- I-42d CdGeAs2(101) on P63/mmc WSe2(0001): r²SCAN+rVV10 with HSE06 band edges valence band step from WSe2 to CdGeAs2 0.358 eV, conduction band step from WSe2 to CdGeAs2 -0.604 eV
- F-43m ZnTe(110) on P-4m2 InGaAs2(100) [zincblende (110)]: r²SCAN+rVV10 (remark: not checked against measurements) valence band step from InGaAs2 to ZnTe -0.11 eV, conduction band step from InGaAs2 to ZnTe 1.23 eV
- cubic silicon(111)/trigonal MgAl2C2(0001) stack: r²SCAN+rVV10 with HSE06 band edges valence band step from MgAl2C2 to Si 0.285 eV, conduction band step from MgAl2C2 to Si -1.13 eV
- cubic manganese(II) oxide (100)/orthorhombic scandium(III) sulfide (001) stack: r²SCAN+rVV10 with HSE06 band edges valence band step from Sc2S3 to MnO -0.157 eV, conduction band step from Sc2S3 to MnO 0.920 eV
- zinc-blende beryllium telluride (111)B/indium monoselenide (0001) (P-6m2) stack: r²SCAN+rVV10 with HSE06 band edges valence band step from InSe to BeTe 1.02 eV, conduction band step from InSe to BeTe 2.30 eV
- TiSi2-type RuAl2(111)/orthorhombic CsS(011) stack: r²SCAN+rVV10 with HSE06 band edges valence band step from CsS to RuAl2 0.818 eV, conduction band step from CsS to RuAl2 -1.29 eV
- hexagonal gallium nitride (10-10)/orthorhombic zinc germanium nitride (100) stack: r²SCAN+rVV10 with HSE06 band edges valence band step from ZnGeN2 to GaN 0.0851 eV, conduction band step from ZnGeN2 to GaN 0.0201 eV [measured: the interface of GaN with ZnGeN2: valence band offset = 1.55 eV (ZnGeN2's edge is the higher, film, average of Zn 3d and Ge 3d results, XPS)]
- hexagonal aluminum nitride (10-10)/hexagonal boron nitride (0001) stack: r²SCAN+rVV10 with HSE06 band edges valence band step from BN to AlN -0.0465 eV, conduction band step from BN to AlN 0.0808 eV
- monoclinic lanthanum disilicate (011)/orthorhombic AlGaN2(100) [wurtzite (11-20)] stack: r²SCAN+rVV10 with HSE06 band edges valence band step from AlGaN2 to La2Si2O7 -1.60 eV, conduction band step from AlGaN2 to La2Si2O7 0.96 eV
- tetragonal germanium dioxide (101)/rhombohedral calcium carbonate (0001) stack: r²SCAN+rVV10 with HSE06 band edges valence band step from CaCO3 to GeO2 -0.45 eV, conduction band step from CaCO3 to GeO2 -3.84 eV
- cubic boron phosphide (110)/monoclinic strontium metaniobate (010) stack, fit 2: r²SCAN+rVV10 with HSE06 band edges valence band step from SrNb2O6 to BP 3.72 eV, conduction band step from SrNb2O6 to BP 1.16 eV
- titanium dioxide (112) (I4_1/amd)/cubic strontium telluride (100) stack: r²SCAN+rVV10 with HSE06 band edges valence band step from SrTe to TiO2 -3.06 eV, conduction band step from SrTe to TiO2 -1.67 eV
- rhombohedral bismuth selenide (0001)/monoclinic scandium niobate (010) stack: r²SCAN+rVV10 with HSE06 band edges valence band step from ScNbO4 to Bi2Se3 2.00 eV, conduction band step from ScNbO4 to Bi2Se3 -2.92 eV
- hexagonal gallium nitride (10-10)/monoclinic neodymium niobate (110) stack, fit 2: r²SCAN+rVV10 with HSE06 band edges (remark: 4f levels left out) valence band step from NdNbO4 to GaN 1.27 eV, conduction band step from NdNbO4 to GaN -0.720 eV
- orthorhombic calcium bromide (010)/tetragonal Ca4As2O(001) stack: r²SCAN+rVV10 with HSE06 band edges valence band step from Ca4As2O to CaBr2 -3.15 eV, conduction band step from Ca4As2O to CaBr2 0.87 eV
- F-43m ScPtSb(110) on P63/mmc BN(0001): r²SCAN+rVV10 with HSE06 band edges valence band step from BN to ScPtSb 3.18 eV, conduction band step from BN to ScPtSb -1.56 eV
- rhombohedral alumina(01-12)/β-TeO3(01-12) stack: r²SCAN+rVV10 with HSE06 band edges valence band step from TeO3 to Al2O3 -0.242 eV, conduction band step from TeO3 to Al2O3 4.81 eV
- cubic strontium fluoride (111)/L-Mg2NF(101) stack, fit 2: r²SCAN+rVV10 with HSE06 band edges valence band step from Mg2NF to SrF2 -5.09 eV, conduction band step from Mg2NF to SrF2 0.310 eV
- indium monoselenide (0001) (P6_3/mmc)/cubic lead sulfide (111) stack: r²SCAN+rVV10 with HSE06 band edges valence band step from PbS to InSe -1.16 eV
- cubic strontium fluoride (110)/β-K2SO4(010) stack: r²SCAN+rVV10 with HSE06 band edges valence band step from K2SO4 to SrF2 -1.62 eV, conduction band step from K2SO4 to SrF2 -0.134 eV
- cubic gallium antimonide (110)/tetragonal zinc tin arsenide (110) stack: r²SCAN+rVV10 (remark: not checked against measurements) valence band step from ZnSnAs2 to GaSb 0.49 eV, conduction band step from ZnSnAs2 to GaSb 0.51 eV
- Fm-3m MgO(100) on F-43m GaAs(110): r²SCAN+rVV10 with HSE06 band edges valence band step from GaAs to MgO -1.17 eV, conduction band step from GaAs to MgO 4.22 eV [measured: the interface of GaAs with MgO: valence band offset = 4.2 eV (GaAs's edge is the higher, n-type GaAs); the interface of MgO with GaAs: conduction band offset = 2.2 eV (in size, (001) face, MgO on GaAs(001), photoemission)]
- cubic rubidium chloride (100)/trigonal zirconium disulfide (0001) stack: r²SCAN+rVV10 with HSE06 band edges valence band step from ZrS2 to RbCl -0.262 eV, conduction band step from ZrS2 to RbCl 4.36 eV
- hexagonal molybdenum disulfide (0001)/2H-AgAlO2(10-10) stack: r²SCAN+rVV10 with HSE06 band edges valence band step from AgAlO2 to MoS2 0.86 eV, conduction band step from AgAlO2 to MoS2 -0.57 eV